1. Fe-Co-Pd compound FeCoPd$_{2}$ in I4/mmm, (100) face, 3.7 Å film: PBEsol DOS within ~0.2 eV of E$_{F}$ 1.018 states/eV per atom, spin polarization near the Fermi level -67.46 %
2. Mg-V-Co-Ga compound MgVCo$_{4}$Ga$_{2}$ in P4/mmm, on the lattice of MgVRh4Ga2: LDA DOS within ~0.2 eV of E$_{F}$ 0.927 states/eV per atom, spin polarization near the Fermi level 43.16 %, maximum site-projected spin moment 0.320 Bohr magnetons
3. Cd-Rh-Ni-Pb compound CdRhNiPb in F-43m: r²SCAN-L DOS within ~0.2 eV of E$_{F}$ 0.884 states/eV per atom, ⟨v$_{F}$⟩ 3.889 10⁵ m/s
4. ordered BaSi$_{0.25}$Ge$_{0.75}$ in Cm, +1.6% uniaxial strain along [010]: PBEsol DOS within ~0.2 eV of E$_{F}$ 0.344 states/eV per atom, E$_{strained}$ − E$_{unstrained}$ 1.408 meV per atom, σ (uniaxial, tension positive) 0.895 GPa
5. hafnium zirconium vanadium nitride (HfZr$_{2}$VN$_{4}$) in I4/mmm: HSE06 (remark: not the ground state) DOS within ~0.2 eV of E$_{F}$ 0.239 states/eV per atom, spin polarization near the Fermi level 10.18 %, maximum site-projected spin moment 2.089 Bohr magnetons
6. WN in Pm-3m, -2% biaxial strain in the (001) plane: HSE06 DOS within ~0.2 eV of E$_{F}$ 0.199 states/eV per atom, E$_{strained}$ − E$_{unstrained}$ 29.90 meV per atom, average in-plane stress (σ$_{xx}$ + σ$_{yy}$)/2 (tensile > 0) -22.11 GPa
7. Sr-Ag-Ga compound SrAg$_{3}$Ga in I4mm: r²SCAN+SOC DOS within ~0.2 eV of E$_{F}$ 0.446 states/eV per atom
8. Mo$_{2}$SiP in P4mm: HSE06 DOS within ~0.2 eV of E$_{F}$ 0.298 states/eV per atom, ⟨v$_{F}$⟩ 5.848 10⁵ m/s
9. zirconium iridium copper silicide (Zr$_{2}$Ir$_{3}$CuSi$_{4}$) in P-4m2, +3% biaxial strain in the (001) plane: r²SCAN+SOC DOS within ~0.2 eV of E$_{F}$ 0.452 states/eV per atom
10. W$_{6}$GeSi$_{2}$ in P-62m: HSEsol DOS within ~0.2 eV of E$_{F}$ 0.354 states/eV per atom
11. Mn-Sn-Pb compound Mn$_{2}$SnPb$_{3}$ in Fmm2: rev-vdW-DF2 DOS within ~0.2 eV of E$_{F}$ 0.726 states/eV per atom, spin polarization near the Fermi level -13.63 %, maximum site-projected spin moment 2.863 Bohr magnetons
12. Hf-Ru-Cu compound Hf$_{2}$RuCu in Fm-3m, +1.6% uniaxial strain along [110]: WC DOS within ~0.2 eV of E$_{F}$ 0.747 states/eV per atom, ⟨v$_{F}$⟩ 3.732 10⁵ m/s
13. Pd-Zn-In compound PdZnIn$_{4}$ in P4/mmm: PBEsol DOS within ~0.2 eV of E$_{F}$ 0.369 states/eV per atom, polarization-averaged intraband plasma energy 7.170 eV, intraband plasma energy for polarisation parallel to the basal plane 7.205 eV, Drude plasma energy ħω_p along the c axis 7.098 eV, directionally averaged resistivity–mean free path product 11.10 10⁻¹⁶ Ω m², product of resistivity and electron mean free path in the ab plane 11.03 10⁻¹⁶ Ω m²
14. La-Ag-Mg-Cd compound LaAgMgCd$_{4}$ in P4/mmm: PBEsol DOS within ~0.2 eV of E$_{F}$ 0.708 states/eV per atom
15. mercury selenide (HgSe$_{2}$) in Fm-3m: LDA DOS within ~0.2 eV of E$_{F}$ 0.849 states/eV per atom, ⟨v$_{F}$⟩ 6.069 10⁵ m/s
16. Cu3In in I4/mmm: optB88-vdW DOS within ~0.2 eV of E$_{F}$ 0.283 states/eV per atom, ⟨v$_{F}$⟩ 12.25 10⁵ m/s
17. antimony (Sb) in Fm-3m: PBEsol DOS within ~0.2 eV of E$_{F}$ 0.689 states/eV per atom, ⟨v$_{F}$⟩ 14.10 10⁵ m/s
18. ScZrSnC in P-3m1: PBEsol DOS within ~0.2 eV of E$_{F}$ 0.450 states/eV per atom, Hill shear modulus 78.61 GPa, Young's modulus (Voigt–Reuss–Hill average) 193.0 GPa, c$_{11}$ 229.7 GPa, c$_{12}$ 67.79 GPa, c$_{13}$ 62.12 GPa
19. Ag-Zr-Ta compound AgZrTa in Cmme: LDA DOS within ~0.2 eV of E$_{F}$ 0.969 states/eV per atom
20. Au2Al2C3 in R3m: revTPSS DOS within ~0.2 eV of E$_{F}$ 0.414 states/eV per atom
21. V-Co compound V$_{4}$Co in Fmmm, at 12 GPa: r²SCAN+rVV10 DOS within ~0.2 eV of E$_{F}$ 1.378 states/eV per atom
22. Hf3TaCN3 in Pm-3m: r²SCAN+SOC DOS within ~0.2 eV of E$_{F}$ 0.295 states/eV per atom
23. Sc-Pt-Au compound ScPtAu$_{2}$ in P4/mmm, on the lattice of ScPtPd2: PBEsol DOS within ~0.2 eV of E$_{F}$ 0.833 states/eV per atom, ⟨v$_{F}$⟩ 2.801 10⁵ m/s
24. tetragonal CrB in I41/amd, (100) surface, 7.2 Å film: PBEsol DOS within ~0.2 eV of E$_{F}$ 0.734 states/eV per atom, spin polarization near the Fermi level 2.20 %, maximum site-projected spin moment 1.283 Bohr magnetons
25. TaWMo$_{4}$CuIr in Pmm2, +3% biaxial strain in the (010) plane: r²SCAN+SOC (remark: doubtful: the average over energy may be far from the value at the Fermi level itself, and can even change the other way) DOS within ~0.2 eV of E$_{F}$ 1.020 states/eV per atom
26. Mg-Co-Pt-Cu compound Mg$_{2}$CoPtCu$_{4}$ in I4/mmm: LDA (remark: not the ground state) DOS within ~0.2 eV of E$_{F}$ 0.543 states/eV per atom, spin polarization near the Fermi level -56.80 %, maximum site-projected spin moment 0.838 Bohr magnetons
27. Rb3CrS4 in I-43m: N12 DOS within ~0.2 eV of E$_{F}$ 0.564 states/eV per atom, spin polarization near the Fermi level 99.97 %, maximum site-projected spin moment 0.938 Bohr magnetons
28. TaV$_{2}$SiC$_{4}$ in P3m1: optB88-vdW DOS within ~0.2 eV of E$_{F}$ 0.640 states/eV per atom
29. ordered In$_{0.25}$Ga$_{0.75}$Sb$_{0.5}$As$_{0.5}$ in R3m: mBEEF DOS within ~0.2 eV of E$_{F}$ 0.024 states/eV per atom
30. Pt-Cu compound Pt$_{7}$Cu in Fm-3m, +3% biaxial strain in the (001) plane: r2SCAN DOS within ~0.2 eV of E$_{F}$ 1.260 states/eV per atom, average in-plane stress (σ$_{xx}$ + σ$_{yy}$)/2 (tensile > 0) 6.545 GPa
31. MoWSi2C4 in P3m1: r²SCAN+SOC DOS within ~0.2 eV of E$_{F}$ 0.409 states/eV per atom
32. W-Rh-Al compound WRh$_{2}$Al in I4/mmm, on the lattice of TaRh2Al: HSE06 DOS within ~0.2 eV of E$_{F}$ 0.773 states/eV per atom, ⟨v$_{F}$⟩ 3.180 10⁵ m/s